Calculated properties

C2K2Pd (P-3m1) by r²SCAN => shear modulus 16 GPa, modulus of elasticity in tension 42 GPa